First-principles data

CaCO3(10−14) with a Ni(001) overlayer was studied in r2SCAN+rVV10 with HSE06 band edges, where its n-type Schottky barrier height equals 3.46 eV. Within r2SCAN with hybrid band edges, amorphous Si0.8Tm0.2O1.9 on 4H-SiC (remark: a learned potential made the glass; this method failed a lab check: barrier for electrons; 4f levels left out) is found to have an Ec(Si0.8Tm0.2O1.9) - Ec(4H-SiC) of 2.18 eV. a TiNi contact on ZnS(110) was studied in r2SCAN with HSE06 band edges (remark: this method failed its lab check), where its n-type Schottky barrier height equals 1.08 eV and its p-type Schottky barrier height equals 2.28 eV. ZnAl2Te4(100) [I-4] covered by Au(100) [Fm-3m] was studied in r2SCAN+rVV10 with HSE06 band edges (remark: this method failed a lab check: a barrier's change between two metals on one substrate), where its n-type Schottky barrier height equals 1.20 eV and its p-type Schottky barrier height equals 0.993 eV. Within r2SCAN with HSE06 band edges, a Be contact on GaP(001) (remark: this method failed a lab check: a barrier's change between two contacts on one III–V crystal; this method failed a lab check: a barrier's change between two nitrides or other such compounds on Si or Ge) is found to have an n-type Schottky barrier height of 0.98 eV and a p-type Schottky barrier height of 1.25 eV. Within r2SCAN+rVV10 with HSE06 band edges, monolayer SnSe on a Cu(111) electrode (remark: this method failed a lab check: a barrier's change between two contacts, against spectra) is found to have an n-type Schottky barrier height of 0.658 eV and a p-type Schottky barrier height of 0.887 eV. Within r2SCAN+rVV10 with HSE06 band edges, AlInP2(100) [P-4m2] [zincblende (110)] covered by TaAs2(20-1) [C2/m] (remark: this method failed a lab check: a barrier's change between two metals on one substrate) is found to have an n-type Schottky barrier height of 0.76 eV and a p-type Schottky barrier height of 1.42 eV. AgI(110) [F-43m] covered by Rh2P(110) [Fm-3m] was studied in r2SCAN+rVV10 with HSE06 band edges (remark: this method failed a lab check: a barrier's change between two metals on one substrate), where its n-type Schottky barrier height equals 1.06 eV and its p-type Schottky barrier height equals 1.21 eV. Mg2SiO4(101) [Pnma] covered by ScAl3(100) [Pm-3m] was studied in r2SCAN+rVV10 with HSE06 band edges (remark: this method failed a lab check: a barrier's change between two metals on one substrate), where its n-type Schottky barrier height equals 2.17 eV and its p-type Schottky barrier height equals 4.61 eV. SiC(100) [F-43m] covered by ScGe2(010) [Cmcm] was studied in r2SCAN+rVV10 with HSE06 band edges (remark: this method failed a lab check: a barrier's change between two metals on one substrate), where its n-type Schottky barrier height equals 0.49 eV and its p-type Schottky barrier height equals 1.74 eV. Within r2SCAN+rVV10 with HSE06 band edges, AgCuS(110) [Cmcm] covered by Ag(100) [Fm-3m], fit 3 (remark: this method failed a lab check: a barrier's change between two metals on one substrate) is found to have an n-type Schottky barrier height of 0.632 eV and a p-type Schottky barrier height of 0.496 eV. TaRh3 on AlGaN2(000-1) was studied in r2SCAN with HSE06 band edges (remark: this method failed its lab check), where its n-type Schottky barrier height equals 1.44 eV and its p-type Schottky barrier height equals 2.75 eV. Pt(111) on TiO2(101) (anatase structure) was studied in r2SCAN+rVV10 with HSE06 band edges, where its n-type Schottky barrier height equals 0.59 eV. Measurements on Pt on TiO2 find a Schottky barrier for electrons of 0.73 eV (8 nm thin film, I-V). Within r2SCAN+rVV10 with HSE06 band edges, CdBr2(0001) [P63mc] [4H polytype] covered by Cr(100) [Im-3m] (remark: this method failed a lab check: a barrier's change between two metals on one substrate) is found to have an n-type Schottky barrier height of 0.32 eV and a p-type Schottky barrier height of 3.57 eV. Within r2SCAN with HSE06 band edges, Ti3Pd5 on diamond(111) (remark: this method failed its lab check) is found to have an n-type Schottky barrier height of 3.75 eV and a p-type Schottky barrier height of 1.55 eV. P4/mbm Ta3B2(100) on P-4m2 InGaAs2(100) [zincblende (110)] was studied in r2SCAN+rVV10 with HSE06 band edges (remark: this method failed a lab check: a barrier's change between two metals on one substrate), where its n-type Schottky barrier height equals -0.20 eV and its p-type Schottky barrier height equals 0.76 eV. Within r2SCAN+rVV10 with HSE06 band edges, Sr3GeO(010) [Pnma] covered by PdCoO2(01-15) [R-3m] (remark: this method failed a lab check: a barrier's change between two metals on one substrate) is found to have an n-type Schottky barrier height of 0.898 eV and a p-type Schottky barrier height of -0.241 eV. OsB2 on GaN(0001) was studied in r2SCAN with HSE06 band edges (remark: this method failed its lab check), where its n-type Schottky barrier height equals 0.46 eV and its p-type Schottky barrier height equals 2.69 eV. Within r2SCAN with HSE06 band edges, a Mo3Si contact on InGaP2(001) (remark: this method failed a lab check: a barrier's change between two contacts on one III–V crystal; this method failed a lab check: a barrier's change between two nitrides or other such compounds on Si or Ge) is found to have an n-type Schottky barrier height of 0.78 eV and a p-type Schottky barrier height of 0.96 eV. RbF(100) [Fm-3m] covered by Cu(100) [Fm-3m] was studied in r2SCAN+rVV10 with HSE06 band edges (remark: this method failed a lab check: a barrier's change between two metals on one substrate), where its n-type Schottky barrier height equals 2.53 eV and its p-type Schottky barrier height equals 5.21 eV. Within r2SCAN+rVV10 with HSE06 band edges, Sb2Se3(101) [Pnma] covered by CuTe(001) [Pmmn] (remark: this method failed a lab check: a barrier's change between two metals on one substrate) is found to have an n-type Schottky barrier height of 0.41 eV and a p-type Schottky barrier height of 0.93 eV. RbNdSe2(0001) [R-3m] covered by VP(10-10) [P63/mmc] was studied in r2SCAN+rVV10 with HSE06 band edges (remark: this method failed a lab check: a barrier's change between two metals on one substrate; 4f levels left out), where its n-type Schottky barrier height equals 2.46 eV and its p-type Schottky barrier height equals 0.05 eV. Within r2SCAN with HSE06 band edges, TiGe2 on O-terminated diamond(001) (remark: this method failed its lab check) is found to have an n-type Schottky barrier height of 2.88 eV and a p-type Schottky barrier height of 2.42 eV. Within r2SCAN with HSE06 band edges, a Zr2Si contact on Si(111), with interfacial B (remark: this method failed its lab check) is found to have an n-type Schottky barrier height of 0.39 eV and a p-type Schottky barrier height of 0.73 eV. B6O(10-11) [R-3m] covered by YMg(100) [Pm-3m], fit 2 was studied in r2SCAN+rVV10 with HSE06 band edges (remark: this method failed a lab check: a barrier's change between two metals on one substrate), where its n-type Schottky barrier height equals 0.897 eV and its p-type Schottky barrier height equals 1.91 eV. amorphous ZrO2 on In2AsP was studied in r2SCAN with hybrid band edges (remark: a learned potential made the glass; this method failed its lab check), where its Ec(ZrO2) - Ec(In2AsP) equals 2.43 eV and its Ev(In2AsP) - Ev(ZrO2) equals 2.275 eV. Re on α-Ga2O3(0001) was studied in r2SCAN with HSE06 band edges (remark: this method failed its lab check), where its n-type Schottky barrier height equals 0.72 eV and its p-type Schottky barrier height equals 3.90 eV. LiCl(100) [Fm-3m] covered by Nb5Si3(100) [I4/mcm] was studied in r2SCAN+rVV10 with HSE06 band edges (remark: this method failed a lab check: a barrier's change between two metals on one substrate), where its n-type Schottky barrier height equals 3.53 eV and its p-type Schottky barrier height equals 4.36 eV. Within r2SCAN with HSE06 band edges, a Sr contact on 6H-SiC(0001) (remark: this method failed its lab check) is found to have an n-type Schottky barrier height of 1.04 eV and a p-type Schottky barrier height of 1.87 eV. Within r2SCAN+rVV10 with HSE06 band edges, monolayer GaSe on a Cd(0001) electrode (remark: this method failed a lab check: a barrier's change between two contacts, against spectra) is found to have an n-type Schottky barrier height of 0.504 eV and a p-type Schottky barrier height of 2.484 eV. CdS(10-10) [P63mc] covered by Ru2B3(10-12) [P63/mmc] was studied in r2SCAN+rVV10 with HSE06 band edges (remark: this method failed a lab check: a barrier's change between two metals on one substrate), where its n-type Schottky barrier height equals 0.464 eV and its p-type Schottky barrier height equals 1.73 eV. LaOBr(001) with a Sb(0001) overlayer was studied in r2SCAN+rVV10 with HSE06 band edges, where its n-type Schottky barrier height equals 1.76 eV.